According to OFR2, C15b ZrNi₅ has a spin moment of Zr of 0.02 μB and a spin moment of Ni of 0.37 μB.